Simulation summary

PBE run on FeCo₂ (space group P6̄m2) finished: cell volume V = 66.83 Å³, number of atoms in the cell = 6